{"compound": "SrMg2Ti2O7", "space_group": "Imm2", "system": "at 4 GPa", "method": "r2SCAN", "lowest optical phonon at the zone centre (negative if imaginary) [cm⁻¹]": -119.4, "mean electronic relative permittivity": 4.678, "long-wavelength refractive index (mean over directions)": 2.163}
{"compound": "B1 PbS", "system": "+2% biaxial strain in the (111) plane, other dimensions held", "method": "WC", "lowest optical phonon at the zone centre (negative if imaginary) [cm⁻¹]": 53.60}